DFT results

Formula & Space group & Functional & Result \\
\hline
Mg3CdTe4 & P-43m & r²SCAN and r²SCAN+rVV10 & maximum Pockels coefficient r_max 3.02 pm/V; maximum electro-optic figure of merit n³r 38.8 pm/V; maximum electro-optic figure of merit n³r/ε (ε along the field) 4.90 pm/V; refractive index 2.343 \\
SrGe3S4 & Pm & r2SCAN & maximum Pockels coefficient r_max 11.2 pm/V; maximum electro-optic figure of merit n³r 274 pm/V; maximum electro-optic figure of merit n³r/ε (ε along the field) 10.2 pm/V \\
BaSi4O9 & P-6c2 & r2SCAN & maximum Pockels coefficient r_max 1.10 pm/V; maximum electro-optic figure of merit n³r 5.12 pm/V; maximum electro-optic figure of merit n³r/ε (ε along the field) 0.67 pm/V \\
Ba8PtSi2O14 & C2/m & r2SCAN & maximum Pockels coefficient r_max 0.00 pm/V; maximum electro-optic figure of merit n³r 0.00 pm/V; maximum electro-optic figure of merit n³r/ε (ε along the field) 0.00 pm/V \\
HgBeS2 & I-42d & r2SCAN & maximum Pockels coefficient r_max 11.4 pm/V; maximum electro-optic figure of merit n³r 209 pm/V; maximum electro-optic figure of merit n³r/ε (ε along the field) 11.0 pm/V \\
Y2VO4(AsO4) & I-4m2 & r2SCAN & maximum Pockels coefficient r_max 1.10 pm/V; maximum electro-optic figure of merit n³r 7.02 pm/V; maximum electro-optic figure of merit n³r/ε (ε along the field) 0.56 pm/V \\
AuPS2 & Pm & r²SCAN and r²SCAN+rVV10 & maximum Pockels coefficient r_max 4.90 pm/V; maximum electro-optic figure of merit n³r 88.2 pm/V; maximum electro-optic figure of merit n³r/ε (ε along the field) 8.70 pm/V \\
Pb2TiO(SeO3)2ClF & P21 & r2SCAN & maximum Pockels coefficient r_max 15.9 pm/V; maximum electro-optic figure of merit n³r 161 pm/V; maximum electro-optic figure of merit n³r/ε (ε along the field) 3.85 pm/V \\
stillwellite-type PrGeBO5 & P31 & r2SCAN & maximum Pockels coefficient r_max 0.76 pm/V; maximum electro-optic figure of merit n³r 4.78 pm/V; maximum electro-optic figure of merit n³r/ε (ε along the field) 0.48 pm/V \\
inverse spinel MgGa2O4 & P4122 & r2SCAN & maximum Pockels coefficient r_max 0.02 pm/V; maximum electro-optic figure of merit n³r 0.14 pm/V; maximum electro-optic figure of merit n³r/ε (ε along the field) 0.02 pm/V \\
Bi2Te2S & R3m & r²SCAN and r²SCAN+rVV10 & maximum Pockels coefficient r_max 9.90 pm/V; maximum electro-optic figure of merit n³r 503 pm/V; maximum electro-optic figure of merit n³r/ε (ε along the field) 26.5 pm/V \\
Mg3B7O13F boracite & - & r2SCAN & maximum Pockels coefficient r_max 1.19 pm/V; maximum electro-optic figure of merit n³r 4.74 pm/V; maximum electro-optic figure of merit n³r/ε (ε along the field) 0.86 pm/V \\
Ag3TaSe2S2 & Cmm2 & r²SCAN and r²SCAN+rVV10 & maximum Pockels coefficient r_max 0.70 pm/V; maximum electro-optic figure of merit n³r 7.46 pm/V; maximum electro-optic figure of merit n³r/ε (ε along the field) 1.44 pm/V \\
GaVO4 & I-4 & r2SCAN & maximum Pockels coefficient r_max 1.87 pm/V; maximum electro-optic figure of merit n³r 8.68 pm/V; maximum electro-optic figure of merit n³r/ε (ε along the field) 1.58 pm/V \\
BaSrTi2N4 & P4mm & r2SCAN & maximum Pockels coefficient r_max 2.37 pm/V; maximum electro-optic figure of merit n³r 41.0 pm/V; maximum electro-optic figure of merit n³r/ε (ε along the field) 1.88 pm/V \\
Mg2HfSnO6 & R3 & r2SCAN & maximum Pockels coefficient r_max 3.14 pm/V; maximum electro-optic figure of merit n³r 22.4 pm/V; maximum electro-optic figure of merit n³r/ε (ε along the field) 1.52 pm/V \\
Zn2SiS4 & I-42m & r2SCAN & maximum Pockels coefficient r_max 2.87 pm/V; maximum electro-optic figure of merit n³r 33.3 pm/V; maximum electro-optic figure of merit n³r/ε (ε along the field) 4.15 pm/V \\
beta-Na2ThF6 & - & r2SCAN & maximum Pockels coefficient r_max 0.87 pm/V; maximum electro-optic figure of merit n³r 2.91 pm/V; maximum electro-optic figure of merit n³r/ε (ε along the field) 0.45 pm/V \\
Ag3AuS2 & R32 & r2SCAN & maximum Pockels coefficient r_max 10.0 pm/V; maximum electro-optic figure of merit n³r 193 pm/V; maximum electro-optic figure of merit n³r/ε (ε along the field) 13.8 pm/V \\
MgZnSi2As4 & I-4 & r2SCAN & maximum Pockels coefficient r_max 3.15 pm/V; maximum electro-optic figure of merit n³r 98.1 pm/V; maximum electro-optic figure of merit n³r/ε (ε along the field) 8.28 pm/V \\